{"formula": "monoclinic CoFeBr6", "sg": "No. 12", "xc": "r2SCAN+U+rVV10", "nearest neighbours (Co–Br) [Å]": 2.53, "nearest neighbours (Fe–Br) [Å]": 2.55}
{"formula": "monoclinic Ac2Mn2S5", "sg": "No. 12", "xc": "r²SCAN", "nearest neighbours (Mn–S) [Å]": 2.39, "nearest neighbours (Ac–S) [Å]": 3.03}
{"formula": "rhombohedral NaBrF6", "sg": "No. 148", "xc": "r²SCAN", "nearest neighbours (Br–F) [Å]": 1.88, "nearest neighbours (Na–F) [Å]": 2.30}
{"formula": "monoclinic C4H9Li2MoNO9", "sg": "No. 12", "xc": "r2SCAN+U+rVV10", "nearest neighbours (O–H) [Å]": 0.97, "nearest neighbours (N–H) [Å]": 1.02, "nearest neighbours (C–H) [Å]": 1.09, "nearest neighbours (C–O) [Å]": 1.24, "nearest neighbours (Mo–O) [Å]": 1.74, "nearest neighbours (Li–O) [Å]": 2.07}
{"formula": "KSn2(PO4)3", "sg": "R-3c", "xc": "r²SCAN", "nearest neighbours (P–O) [Å]": 1.53, "nearest neighbours (Sn–O) [Å]": 2.02, "nearest neighbours (K–O) [Å]": 2.77}
{"formula": "tetragonal WPd9Zn2", "sg": "No. 123", "xc": "r²SCAN", "nearest neighbours (Pd–Zn) [Å]": 2.69, "nearest neighbours (Pd–Pd) [Å]": 2.71, "nearest neighbours (W–Pd) [Å]": 2.71}
{"formula": "monoclinic Ca4Ni2Ga3", "sg": "No. 12", "xc": "r²SCAN", "nearest neighbours (Ni–Ga) [Å]": 2.43, "nearest neighbours (Ca–Ni) [Å]": 2.83}
{"formula": "trigonal NaAgOsBr6", "sg": "No. 163", "xc": "r2SCAN+rVV10", "nearest neighbours (Os–Br) [Å]": 2.50, "nearest neighbours (Na–Br) [Å]": 2.84, "nearest neighbours (Ag–Br) [Å]": 2.85}
{"formula": "Ba2AgAl3Sn4", "sg": "P-4m2", "xc": "r²SCAN", "nearest neighbours (Al–Sn) [Å]": 2.72, "nearest neighbours (Ag–Sn) [Å]": 2.87, "nearest neighbours (Ba–Ag) [Å]": 3.66}
{"formula": "La8Co3Ir", "sg": "Cm", "xc": "r²SCAN", "nearest neighbours (La–Co) [Å]": 2.38, "nearest neighbours (La–Ir) [Å]": 2.76}
{"formula": "orthorhombic RaCaSn", "sg": "No. 62", "xc": "r²SCAN", "nearest neighbours (Ca–Sn) [Å]": 3.29, "nearest neighbours (Ra–Sn) [Å]": 3.68}
{"formula": "trigonal CsMgScBr6", "sg": "No. 149", "xc": "r2SCAN+rVV10", "nearest neighbours (Sc–Br) [Å]": 2.65, "nearest neighbours (Mg–Br) [Å]": 2.67, "nearest neighbours (Cs–Br) [Å]": 3.56}
{"formula": "LiRaGaF6", "sg": "P312", "xc": "r²SCAN", "nearest neighbours (Ga–F) [Å]": 1.90, "nearest neighbours (Li–F) [Å]": 2.03, "nearest neighbours (Ra–F) [Å]": 2.69}
{"formula": "triclinic RaAlSi5O2N7", "sg": "No. 1", "xc": "r²SCAN", "nearest neighbours (Si–O) [Å]": 1.62, "nearest neighbours (Si–N) [Å]": 1.68, "nearest neighbours (Al–O) [Å]": 1.78, "nearest neighbours (Ra–N) [Å]": 2.85}
{"formula": "monoclinic Na3YNp2Se6", "sg": "No. 12", "xc": "r2SCAN+rVV10", "nearest neighbours (Y–Se) [Å]": 2.88, "nearest neighbours (Np–Se) [Å]": 2.93, "nearest neighbours (Na–Se) [Å]": 3.00}
{"formula": "orthorhombic WRhIr2", "sg": "No. 38", "xc": "r²SCAN", "nearest neighbours (Ir–Ir) [Å]": 2.70, "nearest neighbours (Rh–Ir) [Å]": 2.70, "nearest neighbours (W–Ir) [Å]": 2.70, "nearest neighbours (W–Rh) [Å]": 2.70}
{"formula": "trigonal La3Ga3Al2SnO14", "sg": "No. 150", "xc": "r²SCAN", "nearest neighbours (Al–O) [Å]": 1.74, "nearest neighbours (Ga–O) [Å]": 1.84, "nearest neighbours (Sn–O) [Å]": 2.06, "nearest neighbours (La–O) [Å]": 2.44}
{"formula": "tetragonal Y8In", "sg": "No. 139", "xc": "r²SCAN", "nearest neighbours (Y–In) [Å]": 3.37, "nearest neighbours (Y–Y) [Å]": 3.41}
{"formula": "Rb3In3SnO8", "sg": "R-3m", "xc": "r²SCAN", "nearest neighbours (Sn–O) [Å]": 2.11, "nearest neighbours (In–O) [Å]": 2.19, "nearest neighbours (Rb–O) [Å]": 2.86}
{"formula": "tetragonal BaCePb", "sg": "No. 129", "xc": "r²SCAN", "nearest neighbours (Ce–Pb) [Å]": 3.40, "nearest neighbours (Ba–Pb) [Å]": 3.69}
{"formula": "hexagonal ZrTeS", "sg": "No. 186", "xc": "r2SCAN+rVV10", "nearest neighbours (Zr–S) [Å]": 2.56, "nearest neighbours (Zr–Te) [Å]": 2.92}
{"formula": "tetragonal Sc2TaIr5B2", "sg": "No. 127", "xc": "r²SCAN", "nearest neighbours (Ir–B) [Å]": 2.25, "nearest neighbours (Ta–Ir) [Å]": 2.68, "nearest neighbours (Sc–B) [Å]": 2.70}
{"formula": "ZnIrSbO6", "sg": "P42nm", "xc": "r²SCAN", "nearest neighbours (Ir–O) [Å]": 1.93, "nearest neighbours (Sb–O) [Å]": 1.99, "nearest neighbours (Zn–O) [Å]": 2.03}
{"formula": "BaCoIrP2", "sg": "I-4m2", "xc": "r²SCAN", "nearest neighbours (Co–P) [Å]": 2.29, "nearest neighbours (Ir–P) [Å]": 2.29, "nearest neighbours (Ba–P) [Å]": 3.34}